Simulation summary

Compound & Space group & Theory & Result \\
\hline
CdCl2-type MgCl2 & - & optB88-vdW & cell volume (hexagonal axes) 202.2 Å³; number of atoms in the cell 9 \\
orthorhombic Bi2 Cd1 K4 & C2221 & r²SCAN+rVV10 & cell volume (28 atoms) 1165 Å³ \\